Simulation summary

[DFT-PBE] tetragonal Sc2O2Se (I-4m2): unit cell volume = 164.2 Å³, number of atoms in the cell = 10, volume per atom = 16.42 Å³
[DFT-r2SCAN] tetragonal GdDyZn2As2O2 (P4mm): unit cell volume (8 atoms) = 138.6 Å³
[SevenNet-0 (machine-learned potential)] wurtzite GaN (P63mc): unit cell volume (Z = 2) = 46.99 Å³
[DFT-PBE] body-centered cubic W: unit cell volume (2 atoms) = 32.03 Å³
[MACE-MPA-0 (machine-learned potential)] orthorhombic TaSiCSn (Pmm2): unit cell volume (Z = 2) = 140.1 Å³
[PET-MAD-S 1.6 (machine-learned potential)] orthorhombic AuAg2CuIn12 (Pmm2): unit cell volume = 388.0 Å³, number of formula units Z = 1
[DFT-r2SCAN] Sn3SSeTe (I4mm): unit cell volume (Z = 2) = 345.2 Å³
[DFT-PBEsol] tetragonal PdTe5 (P4/mmm): unit cell volume (6 atoms) = 166.9 Å³, volume per atom = 27.81 Å³
[HSE06+D3(BJ)] trigonal TiMo3S6Te2 (P3m1): unit cell volume = 220.0 Å³, number of atoms in the cell = 12
[DFT-PBEsol] orthorhombic LaInO3 (Pnma): unit cell volume = 278.4 Å³, number of formula units Z = 4
[DFT-r2SCAN] tetragonal MgNb4Pt5 (P4/mmm): unit cell volume = 160.1 Å³, number of formula units Z = 1
[DFT-r2SCAN] CdMgZn3STe4 (Cm): unit cell volume (20 atoms) = 575.2 Å³
[DFT-r2SCAN] GdPt2O4 (I41/a): unit cell volume (28 atoms) = 344.4 Å³
[DFT-HSE06] rhombohedral TlPbZrTaO6 (R3m): unit cell volume (hexagonal axes) = 418.5 Å³, number of atoms in the cell = 30
[optB86b-vdW] trigonal TaNbC (P-3m1): unit cell volume = 83.46 Å³, number of formula units Z = 2
[vdW-DF3-opt2] LaPdP (P63/mmc): unit cell volume = 125.3 Å³, number of formula units Z = 2